With HISS+SOC, we obtain for Hg2Cd3MgSe6 (space group #156) a calculated energy band gap of 1.04 eV.
Calculations on Ca5(AsO4)3F (space group P-1) with DFT-HSE06 yield a calculated direct band gap of 6.25 eV and a calculated E_gap with SO coupling of 6.23 eV.
Calculations on Bi3LaTe6 (space group #11) with r2SCAN+rVV10 yield a calculated V(∂Eg^dir/∂V) of -0.01 eV and a B of 32.1 GPa.
Calculations on SrBi2Nb2O9 (space group Cmc21) (at 300 K) with DFT-r2SCAN yield a wavenumber below which vibrational modes carry 50% of the heat current of 118 1/cm and a wavenumber below which vibrational modes carry 90% of the heat current of 498 1/cm.
Calculations on C7H7ClCuNO (space group #14) with r2SCAN+rVV10 yield a me* (DOS) of 7.7 m_0, a NC (300 K) of 5.4e+20 cm⁻³, an energy offset of the second conduction band from the first of 0.00 eV, a hole effective mass mh* of 15 m_0, a density of states effective mass of holes of 13 m_0 and an effective density of states in the valence band at room temperature of 1.2e+21 cm⁻³.
With DFT-r2SCAN, we obtain for CuPN2 (110) (space group #122) (terminated by N over CuP) a surface LUMO depth below the bulk conduction band minimum of 0.74 eV and a mean of the two principal surface stresses (tension positive) of 1.2 N/m.
Calculations on an aluminum-on-magnesium substitution in γ-magnesium orthogermanate (in the growth limit that most favours this defect) with r2SCAN with HSE06 band edges (remark: further charges may be stable) yield an energy of formation for net charge +1 with the electron chemical potential at the VBM of -3.17 eV.
Calculations on CuBa2As2 (space group #12) with r2SCAN+rVV10 yield an ε2 at 3 eV excluding the intraband (Drude) term of 9.9 and an ε2 at 5 eV excluding the intraband (Drude) term of 7.9.
Calculations on Pd2Ge (space group #129) with DFT-r2SCAN (remark: metallic, and in good metals electrons carry most of the heat) yield a carrier thermal conductivity at room temperature according to the Wiedemann–Franz law of 25 W/(m·K), a B/G of 3.71, a longitudinal sound velocity of 4.61 km/s, a speed of sound (transverse waves) of 2.05 km/s, a Debye-averaged speed of sound of 2.32 km/s, a θD of 277 K and an amorphous limit of the lattice thermal conductivity of 0.78 W/(m·K).
Calculations on TiPbO2 (space group #13) with r2SCAN+U+rVV10 yield an average volume per atom of 15.3 Å^3/atom.
With DFT-r2SCAN, we obtain for the (121) surface of FeNi4 (space group I4/m) (ending in FeNi4 over FeNi4) a surface energy σ of 2.15 J m-2.
Calculations on TiZrHfTe5S (space group #1) with r2SCAN+rVV10 (remark: doubtful: it includes the strain energy of another functional's geometry) yield an enthalpy of formation of -1.07 eV/atom.